First-principles data

Formula & Symmetry & Functional & Remark & Total spin moment [μB per formula unit] \\
\hline
Ag$_2$MnSb$_2$Se$_6$ & C2/m, no. 12 & r2SCAN meta-GGA & another spin order may be lower & 4.19 \\
O$_5$Sc$_2$Tc & P1, no. 1 & r2SCAN meta-GGA & - & 0.00 \\
CuS$_4$V$_2$ & Fd$\bar{3}$m, no. 227 & DFT (PBEsol) & - & 2.72 \\
Sr2Nb2SiO7 & Pmc21 & r2SCAN meta-GGA & - & 0.00 \\
Co$_6$Pt$_5$Ti & Cmmm, no. 65 & DFT (PBEsol) & another spin order may be lower & 9.74 \\
V2PtS4Se2 & C2/m & HSE06+D3(BJ) & another spin order may be lower & 2.32 \\
Ge$_2$Sb$_2$Zr$_5$ & Cmce, no. 64 & r²SCAN+rVV10 & - & 0.00 \\
InO$_{14}$Pb$_3$Ru$_4$ & C2, no. 5 & r2SCAN meta-GGA & - & 0.00 \\
MgB4 & Pnma & r2SCAN meta-GGA & - & 0.00 \\
Pt3S2 & Pnnm & DFT (PBEsol) & - & 0.00 \\
RhSb2 & P21/c & r²SCAN+rVV10 & - & 0.00 \\
PrBi2 & Cmce & r2SCAN meta-GGA & 4f moments left out & 0.00 \\
neodymium(III) telluride & Pnma, no. 62 & r2SCAN meta-GGA & 4f moments left out & 0.00 \\
BHf$_4$N$_3$ & R$\bar{3}$m, no. 166 & r2SCAN meta-GGA & - & 0.00 \\
SrMn2H6 & Fd-3m & r2SCAN meta-GGA & - & 5.46 \\
LuPtSi & Pnma & r2SCAN meta-GGA & - & 0.00 \\
CsSnTl$_3$ & Cmcm, no. 63 & r²SCAN+rVV10 & - & 0.00 \\
AgCd$_2$Te$_3$Tl & R3m, no. 160 & r²SCAN+rVV10 & - & 0.00 \\
zinc antimonate & P4$_2$/mnm, no. 136 & r2SCAN meta-GGA & - & 0.00 \\
InNi$_3$Pb$_2$ & P6/mmm, no. 191 & r2SCAN meta-GGA & - & 0.00 \\
CeCoCu & Cmcm, no. 63 & r2SCAN meta-GGA & - & 0.10 \\
CsPrPt$_2$ & R$\bar{3}$m, no. 166 & r2SCAN meta-GGA & 4f moments left out & 0.00 \\
Cr$_3$Si$_5$Zr$_2$ & Ima2, no. 46 & r2SCAN meta-GGA & - & 0.00 \\
Cs$_2$I$_3$Rb & P6$_3$/mcm, no. 193 & HSEsol & - & 0.00 \\